First-principles data

| formula | space group | method | result |
|---|---|---|---|
| Hf-Ir-Sn compound HfIrSn | F-43m | DFT-r2SCAN | cell volume 253.8 Å³; number of atoms in the cell 12 |
| Ni5GeB2 | I4/mcm | DFT-r2SCAN | volume of the unit cell (32 atoms) 310.7 Å³; volume per atom 9.710 Å³ |
| Gd-Cd compound GdCd3 | P6_3/mmc | DFT-r2SCAN | conventional cell volume 189.2 Å³; number of formula units Z 2 |
| Co4PtNi5 | C2/m | SevenNet-0 (machine-learned potential) | unit cell volume (Z = 2) 227.6 Å³ |
| Ti-Sn compound Ti2Sn | I4/mmm | r2SCAN+SOC | volume of the unit cell 109.3 Å³; number of formula units Z 2 |
| Mg2CdZnO4 | P-42m | r2SCAN+D3(BJ)-ATM | unit cell volume 101.8 Å³; number of atoms in the cell 8 |
| Pd-In compound Pd5In3 | Pbam | DFT-PBE | conventional cell volume 275.8 Å³; number of formula units Z 2 |
| Cu2Al2Se3S | C2 | DFT-HSE06 | unit cell volume (16 atoms) 337.0 Å³ |
| Sc-Pt-Sn compound ScPtSn2 | P4/mmm | DFT-PBEsol | unit cell volume (4 atoms) 78.10 Å³; volume per atom 19.52 Å³ |
| InHgBi2As2 (indium mercury bismuth arsenide) | Pm | DFT-PBEsol | volume of the unit cell 157.5 Å³; number of atoms in the cell 6 |
| C15Bi2O15W3 | P-1 | rVV10 | unit-cell volume 1197 Å³; number of atoms in the cell 70; volume per atom 17.10 Å³ |
| Ti-Cu-Al compound TiCuAl4 | Amm2 | SevenNet-l3i5 (machine-learned potential) | volume of the unit cell 182.4 Å³; number of formula units Z 2 |
| CdSn5Te6 (cadmium tin telluride) | C2/m | DFT-r2SCAN | unit cell volume (24 atoms) 757.9 Å³; volume per atom 31.58 Å³ |
| Cs2BeO2 (cesium beryllium oxide) | I4/mmm | DFT-r2SCAN | unit cell volume 243.7 Å³; number of formula units Z 2 |
| Y2Cl3 (yttrium chloride) | C2/m | PET-MAD-S 1.6 (machine-learned potential) | unit cell volume 531.6 Å³; number of formula units Z 4 |
| Zr-Nb-Mo compound ZrNb2Mo | Cmmm | DFT-r2SCAN | unit cell volume 148.3 Å³; number of atoms in the cell 8 |